Formula & Space group & System & Functional & Remark & Result \\
\hline
Zr$_{2}$GaSi & #38 & - & r2SCAN meta-GGA & - & resistivity–mean free path product along the worst axis 29.5 ×10⁻¹⁶ Ω m² \\
YCuOSe & #129 & - & r2SCAN meta-GGA & - & ε$_{s}$ 18.9 \\
K$_{2}$H$_{2}$IBr$_{3}$ & #156 & - & HSE06 hybrid DFT & - & calculated bandgap 5.07 eV \\
Cd$_{2}$MgSSe$_{2}$ & #164 & - & SCAN+rVV10 & - & enthalpy of formation -0.90 eV/atom \\
TiMoO4F2 & P1 & - & HSE06 hybrid DFT & - & calculated minimum direct band gap 4.05 eV \\
Hf3Zr2Rh2 & C2/m & - & r2SCAN meta-GGA & - & ħω_p (intraband, unscreened) 2.99 eV; minimum Drude plasma frequency over polarization directions 2.44 eV; lowest-energy plasmon 14.82 eV; plasmonic quality factor −ε$_{1}$/ε$_{2}$ at 633 nm 0.04; fraction of incident sunlight absorbed by an opaque specimen 41 %; visible light transmission (VLT) through a 10 nm film 23 % \\
Mg3AuCu2 & P-3m1 & - & PET-OMat-S (machine-learned potential) & - & enthalpy of formation -0.27 eV/atom \\
nickel monosilicide & #12 & - & r2SCAN meta-GGA & - & shortest interatomic contact 2.279 Å \\
Rb$_{2}$SrNp$_{2}$O$_{7}$ & #139 & - & r2SCAN meta-GGA & - & m$_{h}$ (∥ ab) 2.0 mₑ \\
211 MAX phase Ta$_{2}$AlC & - & neutral missing Ta atom (v$_\text{Ta}$), Ta-rich & r2SCAN meta-GGA & - & formation energy without structural relaxation 3.71 eV; net moment change 0.0 μ_B \\
TiCrMo & #74 & - & HSE06 hybrid DFT & - & calculated bandgap 0.00 eV \\
Ca$_{2}$PtSb & #11 & - & r2SCAN+rVV10 & - & platinum 5d occupation number per atom 9.4; Pt 5d-band center vs. E$_{F}$ (occupied states) -2.69 eV; antimony 5s occupation number per atom 1.7; Sb 5s-band center vs. E$_{F}$ (occupied states) -9.52 eV; antimony 5p occupation number per atom 4.4; Sb 5p-band center vs. E$_{F}$ (occupied states) -2.55 eV \\
Ruddlesden-Popper Ba$_{2}$ZrS$_{4}$ & - & - & r2SCAN+rVV10 shifted to the HSE06 gap & - & calculated offset of the absorption onset above the band gap 0.31 eV; lowest photon energy with direct absorption coefficient α$_{dir}$ ≥ 10 μm⁻¹ 2.66 eV; direct absorption coefficient at 589 nm 0.93 per μm; ideal solar conversion efficiency of a 0.5 micron thick PV cell without phonon-assisted absorption 19.0 % \\
potassium lanthanum sulfide & #166 & La-site Zr (Zr$_\text{La}$), in the growth that favours it most & r2SCAN+rVV10 with HSE06 band edges & further charges may be stable & defect formation energy at mid-gap -0.46 eV \\
Mg3Rh3Zn & Cmmm & - & r2SCAN meta-GGA & - & rhodium 4d occupation number per atom 8.9; Rh 4d-band center vs. E$_{F}$ (occupied states) -1.86 eV; zinc 3d occupation number per atom 10; Zn 3d-band center vs. E$_{F}$ (occupied states) -6.73 eV \\
MgZnTeSe & #160 & Mg-site Li (Li$_\text{Mg}$) & HSE06 hybrid DFT & - & acceptor ionization energy (1−/0) 0.11 eV; (1−/0) acceptor level below the conduction band 2.43 eV \\